Simulation summary

K2InBiI4Br2 (P1) by DFT-LDA -> unit cell volume (Z = 1) 403.5 Å³, volume per atom 40.35 Å³